* PON (I212121), at 600 K: r2SCAN median free path (heat carriers) 20 nm, median speed (heat carriers) 5.3 km/s, median lifetime (heat carriers) 3.7 ps
* KCr3Se3 (P63/m), at 300 K: r2SCAN median free path (heat carriers) 12 nm, median speed (heat carriers) 1.8 km/s, median lifetime (heat carriers) 6.0 ps